Simulation summary

At the r2SCAN level, F8PbRuTl2 (P2/m, #10) shows a distance to the next valence band of its spin of 0.60 eV.
At the r²SCAN+U level, scheelite-type CrHoO4 shows a distance to the next valence band of its spin of 1.45 eV.
At the r²SCAN+U level, AsCoLiO4 (P21/m, #11) shows a distance to the next valence band of its spin of 0.19 eV.
At the r²SCAN+U level, CrO5PbV (C2/c, #15) shows a distance to the next valence band of its spin of 0.03 eV.
At the r²SCAN+U level, Ca4FeO5 (C2/m, #12) shows a distance to the next valence band of its spin of 0.00 eV.
According to r²SCAN+U, CuFeAu2O6 (C2/c) has a distance to the next valence band of its spin of 0.20 eV.
According to r2SCAN, Cu2ScO4 (C2/c) has a distance to the next valence band of its spin of 0.00 eV.
According to r2SCAN, Cm2SeF4 (R-3m, #166) has a distance to the next valence band of its spin of 0.00 eV.